Computed values

compound  space group  functional  momentum relaxation time of holes [fs]  hole mobility from full matrix elements, along the best axis [cm²/(V s)]  holes' density-of-states mass on HSE06's bands [mₑ]  hole mobility along c, where the crystal is tetragonal, trigonal or hexagonal [cm²/(V s)]  size of the Seebeck coefficient with 10¹⁸ holes per cm³, by that model [μV/K]  weighted hole mobility, the mobility times the density-of-states mass to the power 3/2 [cm²/(V s)]
K₅LiO₂S  P4/mmm, no. 123  PBEsol, with HSE06's band energies  2  1  7.91  0  740  16